DFT results

rVV10 predicts that Sn3SiS4Te4 in P1 has a unit-cell volume of 382.7 Å³ and a number of formula units Z of 1. DFT (r2SCAN) gives TbNiGe3 in Cmmm a unit-cell volume of 357.4 Å³, a number of atoms in the cell of 20 and a volume per atom of 17.87 Å³. DFT-PBEsol gives FrNa2AsSe4 in I-42m a unit-cell volume (Z = 2) of 511.9 Å³. DFT (r2SCAN) predicts that RbAgF3 in I4/mcm has a unit-cell volume (Z = 4) of 330.8 Å³ and a volume per atom of 16.54 Å³. DFT-PBEsol gives Ru2PtNiAl4 in R-3m a unit-cell volume (hexagonal axes) of 313.2 Å³ and a number of formula units Z of 3. PET-OMat-S (machine-learned potential) gives MgZnTe2 in I-42d a unit-cell volume of 512.5 Å³ and a number of formula units Z of 4. r2SCAN+rVV10 predicts that KPbP in R3m has a unit-cell volume (hexagonal axes, Z = 3) of 277.0 Å³ and a volume per atom of 30.78 Å³. PET-OMAD-S (machine-learned potential) predicts that HfSF2 in P4/mmm has a unit-cell volume of 81.57 Å³ and a number of formula units Z of 1. BEEF-vdW predicts that MgTiZn2 in Fm-3m has a unit-cell volume of 264.0 Å³ and a number of atoms in the cell of 16. rigid-ion Morse (force field) gives MgCoO2 in R-3m a unit-cell volume (hexagonal axes) of 114.5 Å³ and a number of formula units Z of 3. DFT (r2SCAN) predicts that SrAl2PbO6 in I-42m has a unit-cell volume (Z = 2) of 212.0 Å³. r2SCAN+rVV10 predicts that CsRbTl2I8 in I-4 has a unit-cell volume of 1150 Å³, a number of formula units Z of 2 and a volume per atom of 47.90 Å³. PET-OMat-S (machine-learned potential) gives SrPt5 in P6/mmm a unit-cell volume of 114.7 Å³, a number of atoms in the cell of 6 and a volume per atom of 19.12 Å³. MACE-MPA-0+D3(BJ) (machine-learned potential) predicts that titanite-type CaSi2O5 in C2/c has a unit-cell volume of 325.5 Å³ and a number of formula units Z of 4. DFT-PBEsol predicts that LaYPdGa in Amm2 has a unit-cell volume of 192.9 Å³ and a number of formula units Z of 2. r2SCAN+D3(BJ)+SOC gives MgO2 in Immm a unit-cell volume of 56.22 Å³ and a number of formula units Z of 2.